KCaRhCl6 [P-31c] / r2SCAN+rVV10 / basal-plane hole effective mass: 8.8 mₑ / effective mass of holes in the c direction: 5.4 mₑ